DFT results

Mg₃HgS₄ (space group P4̄3m), p-type carriers; r2SCAN+SOC; absolute Seebeck coefficient S(T = 300 K) at doping level N = 1e+18 cm⁻³: 689 μV K⁻¹; absolute Seebeck coefficient S(T = 300 K) at doping level N = 1e+19 cm⁻³: 492 μV K⁻¹; absolute Seebeck coefficient S(T = 300 K) at doping level N = 1e+20 cm⁻³: 298 μV K⁻¹; absolute Seebeck coefficient S(T = 300 K) at doping level N = 1e+21 cm⁻³: 132 μV K⁻¹
MnGe₂O₆ (space group P4₂/mnm); DFT-HSE06; calculated band gap E_g: 3.00 eV
cubic ThN (100) on cubic PbS (100); r2SCAN+rVV10 (remark: this method failed a lab check: work of separation); interfacial work of separation: 1.42 J m-2
V₅Ge (space group Cmmm); DFT-r2SCAN; plasma frequency: 3.01 eV; square root of the mean-square Fermi velocity: 2.32 ×10⁵ m/s; resistivity–mean free path product (ρλ): 13.6 ×10⁻¹⁶ Ω m²; lowest free-carrier plasma energy: 2.80 eV; Drude plasma energy (maximum over directions): 3.23 eV; figure of merit ρλ along the optimal transport axis: 12.4 ×10⁻¹⁶ Ω m²